With r2SCAN meta-GGA, we obtain for the As26Ga27N(10-1) surface (P1, #1) (top layer Ga8As9, then Ga) a γ_avg of 0.70 J/m^2 and an average of the principal surface stresses (mean of both faces, tension positive) of 0.7 N/m. With r2SCAN meta-GGA, we obtain for the Mg6Pd(001) surface (Cmcm, #63) (top layer half a layer of Mg, then 2 Mg and, on the other side, top layer half a layer of Mg, then Mg2Pd) a γ_avg of 0.96 J/m^2 and an average of the principal surface stresses (mean of both faces, tension positive) of 0.8 N/m. With r2SCAN meta-GGA, we obtain for the Ge3Ir6SiY(10-10) surface (P-6m2, #187) (top layer half a layer of Ir, then Y and, on the other side, top layer half a layer of Ir, then 2 Ge) a γ_avg of 2.20 J/m^2 and an average of the principal surface stresses (mean of both faces, tension positive) of 2.6 N/m. Calculations on the In2OSc4(103) surface (I4/mmm, #139) (top layer ScO, then In and, on the other side, top layer In, then 3 Sc) with r2SCAN meta-GGA yield a γ_avg of 1.42 J/m^2 and an average of the principal surface stresses (mean of both faces, tension positive) of 0.5 N/m.